First-principles data

DFT-r2SCAN run on ZnTi4C2Sb (P-6m2, no. 187), Sb-121 Moessbauer spectrometry finished: isomer shift against InSb (Sb) = -0.22 mm/s, quadrupole coupling (Sb) = 12.51 mm/s, field gradient Vzz (Sb) = -28.5 ×10²¹ V/m², field gradient's asymmetry (Sb) = 0.00
r2SCAN+rVV10 run on PtGeTe4 (C2/m) finished: states at the Fermi level per eV per atom of its element (Pt 5d) = 0.21, states at the Fermi level per eV per atom of its element (Ge 4s) = 0.17, states at the Fermi level per eV per atom of its element (Ge 4p) = 0.10, states at the Fermi level per eV per atom of its element (Te 5s) = 0.020, states at the Fermi level per eV per atom of its element (Te 5p) = 0.36
r2SCAN+U run on CoSnB2O6 (R-3, no. 148) finished: shear modulus = 82 GPa, Young's modulus = 213 GPa
r2SCAN+U run on CoCaTeO6 (C2, no. 5) finished: formation energy = -1.71 eV per atom
DFT-HSE06 run on tetragonal rutile tin dioxide, Ga(Sn)–N(O) (remark: shallow levels aren't counted) finished: lowest stable charge = -1 e
DFT-HSE06 run on TlAuCl4 (C2/m, no. 12), keeping the AuTlBr4 lattice (remark: doubtful) finished: electron effective mass = 1.29 electron masses
DFT-r2SCAN run on Ca2N2F (C2/c, no. 15) finished: formation energy = -1.76 eV per atom
r2SCAN with spin–orbit coupling run on CsSi(P2O7)F (P21), electrons finished: highest power factor over relaxation time (300 K) = 3.0 ×10¹⁰ W/(m K² s), highest power factor over relaxation time (600 K) = 8.1 ×10¹⁰ W/(m K² s), highest power factor over relaxation time (900 K) = 14 ×10¹⁰ W/(m K² s)
PET-OMat-S (machine-learned potential) run on Ti4TaWAl6 (C2/m) finished: formation energy = -0.32 eV per atom
r2SCAN+rVV10 run on In5AuTe8 (P-42m, no. 111) finished: mean Bader basin volume (Au) = 29.5 Å³, mean Bader basin volume (In) = 24.7 Å³, mean Bader basin volume (Te) = 41.5 Å³
r2SCAN+rVV10 shifted to the HSE06 gap run on SrSnSe2 (Cm) finished: calculated onset above band gap = 0.05 eV, onset of direct absorption at 10 per μm = 1.52 eV, direct absorption at 589 nm = 30 per μm, efficiency of an ideal solar cell 0.5 μm thick by direct absorption = 22.2 %
DFT-r2SCAN run on ordered AgGa0.5Al1.5 (P63/mmc, no. 194) finished: mean Bader charge (Ag) = -0.82 e, mean Bader charge (Ga) = -0.80 e, mean Bader charge (Al) = 0.81 e
DFT-r2SCAN run on MoLa6O12 (R-3, no. 148), (21-31) surface plane, terminated by O over O and 2 O finished: calculated gap at face = 2.50 eV
r2SCAN+rVV10 run on tin diselenide (R-3m, no. 166) finished: formation energy = -0.44 eV per atom; vs measured: SnSe2 (P-3m1): formation enthalpy = -124.7 kJ/mol (298 K)
r2SCAN+U run on CuFe3P4O16 (Pm, no. 6) finished: volume = 11.3 Å³ per atom
DFT-r2SCAN run on hollandite-type Ir4KO8 (I4/m, no. 87) finished: states at the Fermi level = 0.31 per eV per atom